According to r2SCAN+rVV10, Fm-3m NaF(100) on R-3m CuRhO2(10-14) has an interface separation energy of 0.458 J/m^2, a minimum interfacial distance of 2.22 Å and a dipole potential step across the interface of -1.38 eV.